Simulation summary

HSE06+D3 gives C6FI2N3O6 [C2] (at 1 GPa) a maximum distance from C to its first-shell neighbors of 1.473 Å and a volume strain ε_V of -9.870 %.